Simulation summary

Formula & Symmetry & Functional & Result \\
\hline
intermetallic Pd₇Al₁₃ & P3m1 & r2SCAN & volume of the unit cell 322.0 Å³; number of formula units Z 1 \\
vanadium tungsten oxide (VWO₅) & I4mm & PBEsol & unit cell volume (14 atoms) 231.0 Å³; volume per atom 16.50 Å³ \\
Zn₃SSe₂ & P3m1 & SCAN & cell volume V (Z = 1) 128.8 Å³ \\
Ni3Bi2Te2 & C2/m & r2SCAN & unit cell volume 292.6 Å³; number of atoms in the cell 14 \\
MgZrRhPd & F-43m & r2SCAN & unit cell volume (Z = 4) 267.7 Å³; volume per atom 16.73 Å³ \\
Cd5Se2Te3 & I-4m2 & bond-order (force field) & unit cell volume 625.6 Å³; number of formula units Z 2 \\
intermetallic La₃Ni₃In₈ & C2/m & r2SCAN & volume of the unit cell (Z = 2) 640.9 Å³ \\
Ni₁₆Pt₁₅AuGe₇Si₂₄B & P1 & r2SCAN & unit cell volume 882.6 Å³; number of formula units Z 1 \\
intermetallic Hf₅Ag₃ & P4/mmm & PBEsol & unit cell volume (8 atoms) 156.5 Å³ \\
intermetallic Ag₇Cu & C2/m & r2SCAN & cell volume 266.0 Å³; number of formula units Z 2; volume per atom 16.62 Å³ \\
bismuth telluride (Bi₂Te₃) & R3̄m & PBE+D3(BJ) & cell volume V (hexagonal axes, Z = 3) 504.4 Å³; volume per atom 33.63 Å³ \\
Pb2ZrTiO6 & P4/mmm & PBEsol & unit-cell volume 131.4 Å³; number of atoms in the cell 10 \\
Ba4Sn3VO12 & I4/mmm & r²SCAN+U & unit cell volume (40 atoms) 547.2 Å³; volume per atom 13.68 Å³ \\
barium platinum tungsten oxide (BaPtWO₆) & P312 & PBEsol & cell volume V (Z = 1) 136.3 Å³; volume per atom 15.15 Å³ \\
cadmium tin selenide (CdSnSe₂) & P4/nmm & rev-vdW-DF2 & unit cell volume 214.8 Å³; number of formula units Z 2; volume per atom 26.84 Å³ \\
strontium bismuth oxide (SrBi₂O₄) & R3̄m & r²SCAN+D3(BJ) & conventional cell volume (hexagonal axes) 402.3 Å³; number of atoms in the cell 21; volume per atom 19.16 Å³ \\